| crystal | space group | method | remark | result |
|---|---|---|---|---|
| AlB2-type chromium diboride | - | LDA | - | unit cell volume 21.51 Å³; number of atoms in the cell 3 |
| titanium (Ti) | P6/mmm | EAM (force field) | - | unit cell volume 54.32 Å³; number of atoms in the cell 3; volume per atom 18.11 Å³ |
| Sn4SO7 | R3 | GGA-PBEsol | - | unit cell volume (hexagonal axes, Z = 3) 436.2 Å³ |
| LiAlH4 | Cmmm | r²SCAN | - | unit cell volume (12 atoms) 103.0 Å³; volume per atom 8.580 Å³ |
| Ba2Te2S5 | P-1 | r2SCAN+rVV10 | - | unit cell volume (Z = 1) 271.2 Å³; volume per atom 30.13 Å³ |
| SrLaAg2P2 | P-3m1 | PET-OMAD-S (machine-learned potential) | - | unit cell volume (Z = 1) 133.6 Å³ |
| Nb5Co | Cmmm | r²SCAN | - | unit cell volume (Z = 2) 199.8 Å³; volume per atom 16.65 Å³ |
| Rb3Ag2HgCl9 | P-3m1 | r2SCAN+rVV10 | - | unit cell volume (Z = 1) 400.4 Å³; volume per atom 26.69 Å³ |
| YZrSb | I4/mmm | r²SCAN | - | unit cell volume (12 atoms) 304.8 Å³ |
| Cd2Be2SSe3 | P3m1 | GGA-PBEsol | - | unit cell volume 171.0 Å³; number of atoms in the cell 8 |
| B2 IrAl | Pm-3m | PET-MAD (a learned potential that was trained on r2SCAN), at its own relaxed structure and not DFT's | - | unit cell volume (Z = 1) 26.94 Å³; volume per atom 13.47 Å³ |
| MgGa | Cmmm | r²SCAN | - | unit cell volume (Z = 4) 148.3 Å³; volume per atom 18.53 Å³ |
| Rh2CrSn | I4/mmm | OFR2 | - | unit cell volume 118.6 Å³; number of formula units Z 2 |
| Ba2BiTaO6 | I4/m | r²SCAN | - | unit cell volume (20 atoms) 315.2 Å³ |
| Ni6AlS2 | I4mm | GGA-PBEsol | - | unit cell volume 216.3 Å³; number of atoms in the cell 18 |
| CdInGaO4 | Imma | GGA-PBE | - | unit cell volume (Z = 4) 369.5 Å³ |
| GeTiO4 | Pmmm | rigid-ion Morse (force field) | - | unit cell volume 119.1 Å³; number of formula units Z 2; volume per atom 9.923 Å³ |
| Zr4AuInN2 | P-6m2 | GGA-PBEsol | - | unit cell volume (8 atoms) 132.6 Å³ |
| Na2NiCl5 | I4mm | HSE | doubtful: it relaxed to a cell whose proportions differ from the given one's by over 8% | unit cell volume 466.2 Å³; number of formula units Z 2 |
| HfAu | P4/nmm | GGA-PBE | - | unit cell volume (Z = 2) 78.44 Å³ |
| Eu2Re2O7 | Ima2 | r²SCAN | - | unit cell volume (Z = 4) 569.4 Å³ |
| Rb2NiSnF6 | Fm-3m | r2SCAN+U | - | unit cell volume 664.8 Å³; number of atoms in the cell 40 |
| FeCo | Amm2 | r²SCAN | - | unit cell volume (Z = 6) 136.4 Å³; volume per atom 11.37 Å³ |
| HgRuBr2F4 | C2/m | r2SCAN+rVV10 | - | unit cell volume 282.4 Å³; number of formula units Z 2; volume per atom 17.65 Å³ |
| NaLiGeP2 | P2/m | r²SCAN | - | unit cell volume (Z = 2) 196.6 Å³; volume per atom 19.66 Å³ |
| chalcopyrite lithium indium diselenide | - | r2SCAN+rVV10 | - | unit cell volume (16 atoms) 413.4 Å³ |
| AgIn2Au | I4mm | PET-OMAD-S (machine-learned potential) | - | unit cell volume (Z = 2) 168.9 Å³; volume per atom 21.11 Å³ |
| In3AlSb3P | P3m1 | PET-OMAD-S (machine-learned potential) | - | unit cell volume 245.9 Å³; number of formula units Z 1 |
| SnCdZnO3 | P-3m1 | HISS | - | unit cell volume 152.4 Å³; number of formula units Z 2; volume per atom 12.70 Å³ |
| Ce2BeSi3 | P-6m2 | GGA-PBE | - | unit cell volume (Z = 1) 115.1 Å³ |
| Ti4TaAl5 | P2/m | EAM (force field) | - | unit cell volume 175.0 Å³; number of atoms in the cell 10 |
| WMoSeTe3 | P3m1 | SCAN+rVV10 | - | unit cell volume 288.1 Å³; number of atoms in the cell 12 |